Mo7 W5 (P2/m, no. 10) | DFT-r2SCAN | formation energy per atom 0.00 eV atom⁻¹
C₁₂H₁₀N₁₀Zn (P-1, no. 2) | r2SCAN+rVV10 | formation energy per atom 0.08 eV atom⁻¹
InSbO₄ (indium antimonate) (P2₁/c, no. 14) | DFT-r2SCAN | formation energy per atom -1.72 eV atom⁻¹
Au2 Ga2 Hf1 Sr1 (P-6m2, no. 187) | DFT-r2SCAN | formation energy per atom -0.69 eV atom⁻¹
Co2Ir2Sb4TeSe3 (P1) | DFT-PBEsol | formation energy per atom -0.38 eV atom⁻¹
Ga1 Sc1 Te3 (Pnma, no. 62) | r2SCAN+rVV10 | formation energy per atom -0.92 eV atom⁻¹
In3 S4 (P-43m, no. 215) | DFT-r2SCAN | formation energy per atom -0.63 eV atom⁻¹
Mn2 Ta3 W1 (P4/mmm, no. 123) | DFT-r2SCAN | formation energy per atom -0.07 eV atom⁻¹